Formula; Symmetry; Case; Theory; Remark; γ_surf [J/m2]
AgInBi(100); Immm, orthorhombic; 4.2 Å slab; SOGGA; doubtful: it includes the strain energy of another functional's geometry; 0.68